Computed values

r²SCAN run on TaAlB4 (space group P6/mmm) finished: unit cell volume = 52.99 Å³, number of formula units Z = 1
GGA-PBEsol run on LaScB4C4 (space group P4/m) finished: unit cell volume = 102.6 Å³, number of atoms in the cell = 10
GGA-PBEsol run on TaVAu10 (space group Imm2) (remark: not the ground state) finished: unit cell volume (24 atoms) = 401.0 Å³
GFN1-xTB (tight binding) run on ε-Ti2N (space group P42/mnm) finished: unit cell volume = 74.02 Å³, number of atoms in the cell = 6, volume per atom = 12.34 Å³
vdW-DF run on Sc2TeS (space group R3m) finished: unit cell volume (hexagonal axes) = 268.9 Å³, number of formula units Z = 3
SevenNet-l3i5 (machine-learned potential) run on Al4NSb3 (space group Cm) finished: unit cell volume = 413.9 Å³, number of atoms in the cell = 16
LDA run on W5Si3-type Cr5Si3 finished: unit cell volume (32 atoms) = 356.8 Å³
GAM run on MoNb2CN2 (space group I4/mmm) finished: conventional cell volume = 132.0 Å³, number of atoms in the cell = 12
r2SCAN+D3(BJ)-ATM run on Ge2H4O2SSe (space group Pc) finished: unit-cell volume (20 atoms) = 290.7 Å³
r2SCAN+rVV10 run on Ga(NH2)F2 (space group Amm2) finished: volume of the unit cell = 114.5 Å³, number of atoms in the cell = 12, volume per atom = 9.540 Å³
GGA-PBE run on TaSbS5 (space group Pm) finished: volume of the conventional unit cell = 255.0 Å³, number of formula units Z = 1
PET-OMat-S+D3(BJ) (machine-learned potential) run on ordered BeS0.2Te0.8 (space group Imm2) finished: unit cell volume = 399.8 Å³, number of atoms in the cell = 20, volume per atom = 19.99 Å³
PBE+D3(BJ) run on Zn2PI (space group P3m1) finished: unit cell volume (4 atoms) = 100.9 Å³
GGA-PBEsol run on CrMo (space group Fd-3m) finished: unit-cell volume = 213.4 Å³, number of formula units Z = 8, volume per atom = 13.34 Å³
BLYP run on Ba2TbNbO6 (space group I4/m) finished: unit cell volume (Z = 2) = 319.8 Å³
PET-OMat-S (machine-learned potential) run on Zr5TaRu8Al2 (space group P2/m) finished: cell volume V = 261.6 Å³, number of atoms in the cell = 16
r²SCAN run on Ca4Ta2O9 (space group P21/c) finished: volume of the unit cell (60 atoms) = 764.4 Å³
PET-OMAD-S (machine-learned potential) run on Sc3InAl2N6 (space group Cm) finished: volume of the unit cell = 312.2 Å³, number of formula units Z = 2
Stillinger-Weber (force field) run on ordered Zn0.4Cd0.6S0.8Te0.2 (space group I-4m2) finished: unit cell volume (20 atoms) = 484.2 Å³
r²SCAN run on elpasolite K2NaInF6 finished: unit cell volume (40 atoms) = 622.8 Å³, volume per atom = 15.57 Å³
r2SCAN+rVV10 run on HfTa4As5 (space group I4_1) finished: unit-cell volume = 704.0 Å³, number of atoms in the cell = 40
GGA-PBE run on CoF3 (space group R-3c) finished: cell volume V (hexagonal axes) = 293.8 Å³, number of formula units Z = 6
PET-OMAD-S+D3(BJ) (machine-learned potential) run on cubic Ag2O (space group Pn-3m) finished: unit cell volume = 101.3 Å³, number of formula units Z = 2
r²SCAN run on V2W4O17 (space group P1) finished: conventional cell volume (Z = 1) = 328.0 Å³